With DFT-r2SCAN, we obtain for IrAlLa₂O₆ [P2₁/c] a net magnetic moment per formula unit of 0.00 μB.

With DFT-PBE, we obtain for AgFe₆P₄ [P6̄m2] a total spin moment per formula unit of 0.00 μB.

With DFT-HSE06, we obtain for HfMn₈Ca₈Si₇O₃₂ [Cm] a total spin moment of 0.00 μB/formula unit.

With DFT-r2SCAN, we obtain for YCr [Pbcm] a total magnetic moment per formula unit of 0.1 μB.